Calculated properties

With HSE06 with spin-orbit coupling where it matters, averaged at 300 K, over all directions, we obtain for tetragonal LiGa₃Sb₂S₂ [P4̄m2] (carriers: holes) a ⟨m_h*⟩ (HSE06) of 0.28 m_e.